First-principles data

1. Y2CuZnAs2O2 (P-4m2), at 600 K: r²SCAN (remark: metallic, and in good metals electrons carry most of the heat; the lattice part leaves out scattering by electrons, so may be too high) lattice thermal conductivity κL in the a direction 2.9 W m⁻¹ K⁻¹, b-axis lattice thermal conductivity 2.9 W m⁻¹ K⁻¹, κph ∥ c 0.70 W m⁻¹ K⁻¹
2. V-Rh-Pd compound V2Rh3Pd3 (No. 47): r²SCAN Fermi-level DOS projected onto V 3d orbitals (per eV per V atom) 1.48, Fermi-level DOS projected onto Rh 4d orbitals (per eV per Rh atom) 0.78, Fermi-level DOS projected onto Pd 4d orbitals (per eV per Pd atom) 0.54